DFT results

[r²SCAN+rVV10] MoO2F2 (Pmc21): electron mass (along c) = 0.57 m_e, electron mass (along b) = 2.0 m_e
[r2SCAN] K2AlHF4 (P4/mmm): electron mass (in the ab plane) = 1.5 m_e, electron mass (along c) = 2.9 m_e
[r2SCAN] superhydrous phase B (Mg10Si3O14(OH)4) (Pnnm): electron mass (along a) = 0.40 m_e, electron mass (along c) = 0.41 m_e, electron mass (along b) = 0.42 m_e
[r2SCAN] K2HfCl2F4 (C2/m): electron mass (at 24° from [10−1]) = 3.5 m_e, electron mass (at 20° from [101]) = 8.5 m_e, electron mass (along b) = 12 m_e
[r²SCAN+rVV10] 2H-NbS2: electron mass (in the ab plane) = 1.9 m_e, electron mass (along c) = 9.3 m_e
[r2SCAN] Li2MnPoO6 (Pnn2): electron mass (along c) = 1.6 m_e, electron mass (along b) = 2.6 m_e, electron mass (along a) = 3.9 m_e
[r²SCAN+U+rVV10] HgNiCl5 (C2/c): electron mass (along b) = 1.6 m_e, electron mass (along [10−1]) = 2.0 m_e, electron mass (at 2° from [101]) = 8.0 m_e
[r2SCAN] SrCaTiO4 (I4mm): electron mass (in the ab plane) = 0.44 m_e
[r2SCAN] LiAg3F4 (Pmn21): electron mass (along b) = 0.55 m_e, electron mass (along a) = 0.73 m_e, electron mass (along c) = 0.82 m_e
[r²SCAN+rVV10] K2Sc2NpSe6 (C2/m): electron mass (along b) = 1.9 m_e, electron mass (along a) = 4.0 m_e
[r2SCAN] Ra2NpN3 (Cmme): electron mass (along c) = 1.9 m_e, electron mass (along a) = 2.7 m_e, electron mass (along b) = 3.1 m_e
[r2SCAN] Ag3Mg2F7 (I4/mmm): electron mass (in the ab plane) = 0.51 m_e, electron mass (along c) = 0.49 m_e